When Zr₂ZnAl₃ in #194 is calculated with LDA, the volume of the conventional unit cell (12 atoms) is 198.6 Å³.
We ran r²SCAN+rVV10 on Ga5BiP4 in P21 and found that its volume of the conventional unit cell is 437.2 Å³, its number of atoms in the cell is 20 and its volume per atom is 21.86 Å³.
When Ca₂AgSn in #38 is calculated with PBE, the volume of the conventional unit cell is 232.4 Å³ and the number of atoms in the cell is 8.
When Cd₃Ga₂ in #164 is calculated with MS-B86bl, the volume of the conventional unit cell is 112.4 Å³ and the number of formula units Z is 1.
When In₇RhGeO₈ in #216 is calculated with r2SCAN, the volume of the conventional unit cell (Z = 4) is 1044 Å³ and the volume per atom is 15.35 Å³.
When VGaFe₂ in #123 is calculated with SevenNet-l3i5 (machine-learned potential), the volume of the conventional unit cell is 47.84 Å³, the number of formula units Z is 1 and the volume per atom is 11.96 Å³.
When HfZrSiGeO₈ in #119 is calculated with LDA, the volume of the conventional unit cell is 263.9 Å³ and the number of formula units Z is 2.
We ran EAM (force field) on Ti₅Ta₄Pt in #123 and found that its volume of the conventional unit cell (Z = 1) is 175.9 Å³.
We ran r2SCAN on TaPd₁₂Al₃ in #123 and found that its volume of the conventional unit cell (Z = 1) is 235.2 Å³ and its volume per atom is 14.70 Å³.
When cubic perovskite BaZrO₃ is calculated with LDA, the volume of the conventional unit cell (Z = 1) is 71.34 Å³.
We ran mBEEF on Rb₂TiF₄Cl₂ in #12 and found that its volume of the conventional unit cell is 393.8 Å³, its number of atoms in the cell is 18 and its volume per atom is 21.88 Å³.
We ran PBEsol on cubic Laves phase LaIr₂ and found that its volume of the conventional unit cell (Z = 8) is 446.0 Å³.
We ran optB86b-vdW on Pr₂Te₄O₁₁ in #15 and found that its volume of the conventional unit cell is 1048 Å³ and its number of formula units Z is 4.
When Cu is calculated with PBE, the volume of the conventional unit cell (4 atoms) is 47.86 Å³.
When Zn₃Ag in #65 is calculated with N12, the volume of the conventional unit cell (Z = 2) is 120.5 Å³ and the volume per atom is 15.06 Å³.
We ran r2SCAN on baddeleyite-type ScOF and found that its volume of the conventional unit cell (Z = 4) is 137.2 Å³.
When Ca₄AgO₅ in #12 is calculated with r2SCAN, the volume of the conventional unit cell is 272.6 Å³ and the number of atoms in the cell is 20.
When Ni2Hf7O12 in I-4m2 is calculated with r2SCAN, the volume of the conventional unit cell is 490.1 Å³ and the number of formula units Z is 2.
We ran r²SCAN+rVV10 on MgI₂ in #205 and found that its volume of the conventional unit cell is 383.6 Å³ and its number of atoms in the cell is 12.
We ran HSE06 on Ir₃Ga in #65 and found that its volume of the conventional unit cell (Z = 2) is 112.2 Å³ and its volume per atom is 14.02 Å³.
When Mg₂IrAl₃ in #194 is calculated with PBEsol, the volume of the conventional unit cell is 199.0 Å³ and the number of atoms in the cell is 12.
When Mg₁₃Ni₄Sn in #71 is calculated with r2SCAN, the volume of the conventional unit cell is 685.8 Å³, the number of atoms in the cell is 36 and the volume per atom is 19.05 Å³.
We ran r²SCAN+rVV10 on Cu2HgSiTe4 in P-42m and found that its volume of the conventional unit cell is 221.3 Å³ and its number of atoms in the cell is 8.
When CdRh₄Zn₂Ge in #123 is calculated with PBEsol, the volume of the conventional unit cell (Z = 1) is 111.3 Å³ and the volume per atom is 13.92 Å³.
When La₂Ru₂Al in #15 is calculated with r2SCAN, the volume of the conventional unit cell is 445.2 Å³ and the number of formula units Z is 4.
We ran GFN1-xTB (tight binding) on AlB₃N₃P in #25 and found that its volume of the conventional unit cell (8 atoms) is 93.78 Å³ and its volume per atom is 11.72 Å³.
When LaNi₁₂ in #139 is calculated with r2SCAN, the volume of the conventional unit cell is 318.2 Å³ and the number of atoms in the cell is 26.
We ran PBEsol on RhPd2Pt6 in Immm and found that its volume of the conventional unit cell (18 atoms) is 265.3 Å³.
We ran PET-OMat-S (machine-learned potential) on Ga₃PAsSb in #156 and found that its volume of the conventional unit cell is 148.9 Å³ and its number of formula units Z is 1.
We ran r2SCAN on Y₂AuGa₃ in #156 and found that its volume of the conventional unit cell (Z = 1) is 124.4 Å³ and its volume per atom is 20.74 Å³.
We ran PBEsol on AgGaSn₂O₆ in #146 and found that its volume of the conventional unit cell (hexagonal axes) is 355.2 Å³ and its number of atoms in the cell is 30.
We ran r2SCAN on NaGdI4 in P2/c and found that its volume of the conventional unit cell is 503.0 Å³ and its number of atoms in the cell is 12.